[DFT-r2SCAN] Ga₂GeSe [I4̄2d]: volume of the conventional unit cell (16 atoms) = 380.5 Å³
[PET-OMat-S (machine-learned potential)] EuAlGa₃ [I4mm]: cell volume V = 210.6 Å³, number of formula units Z = 2
[PET-OMat-S (machine-learned potential)] chalcopyrite cadmium silicon arsenide: unit cell volume = 397.1 Å³, number of formula units Z = 4
[DFT-r2SCAN] K4SnGeSe2Te2 [Pm]: volume of the unit cell = 378.3 Å³, number of formula units Z = 1
[r2SCAN+rVV10] Cs₄RaU₃O₁₂ [Fmm2]: unit-cell volume = 1650 Å³, number of atoms in the cell = 80
[DFT-r2SCAN] Sc₂ZrSnO₆ [P1]: volume of the unit cell (Z = 1) = 126.2 Å³, volume per atom = 12.62 Å³
[DFT-PBE] Mn₃NiCu₂Al₆ [P2/m]: unit cell volume (Z = 1) = 155.8 Å³, volume per atom = 12.98 Å³
[r2SCAN+U] ZrTiO₃ [P1̄]: unit cell volume = 122.2 Å³, number of formula units Z = 2
[DFT-r2SCAN] SrClBr [R-3m]: unit cell volume (hexagonal axes) = 562.5 Å³, number of atoms in the cell = 18, volume per atom = 31.25 Å³
[DFT-r2SCAN] CaBiSe2Br [C2/m]: conventional cell volume = 614.7 Å³, number of formula units Z = 4, volume per atom = 30.74 Å³
[LAK] szomolnokite (FeSO₄·H₂O) [C2/c]: unit cell volume = 366.8 Å³, number of formula units Z = 4, volume per atom = 10.19 Å³
[DFT-PBEsol] Ag5PS4ICl [Pm]: volume of the unit cell (Z = 1) = 260.3 Å³, volume per atom = 21.69 Å³